First-principles data

DFT-r2SCAN run on Y3CN in Imm2, #44, spin-orbit: if heavy finished: logarithmic mean energy of the phonons that couple = 24.9 meV, product of λ and the phonons' mean square energy in r2SCAN, with any correction for spin-orbit coupling = 204 meV²
DFT-PBEsol run on niobium molybdenum boride (Nb5MoB12) in P6/mmm, #191 finished: logarithmic mean energy of the phonons that couple = 22.5 meV, London penetration depth without defects = 43 nm, coherence length without defects = 23 nm, spread of the superconducting gap over the Fermi surface = 48 %, product of λ and the phonons' mean square energy = 1485 meV²